Simulation summary

ZnInGaTeSe3 (P1) was studied in r2SCAN+rVV10, where its electron effective mass at 26° from the a axis equals 0.15 m_0, its effective electron mass along a direction 22° from [010] equals 0.15 m_0 and its electron effective mass along a direction 13° from the reciprocal axis c* equals 0.24 m_0.

Within r2SCAN+U, Cs2TlFeO4 (I-4) is found to have a m_e* in the ab plane of 0.64 m_0 and a m_e* along c of 2.0 m_0.

Sr4P2O (Cmce) was studied in r2SCAN+rVV10, where its electron effective mass along a equals 0.27 m_0, its m_e* along c equals 0.27 m_0 and its electron effective mass along [010] equals 1.0 m_0.

Sr2ScMoO6 (P-1) was studied in r2SCAN+U, where its effective electron mass at 19° to the c direction equals 0.65 m_0 and its effective mass of electrons at an angle of 21° to [111] equals 0.70 m_0.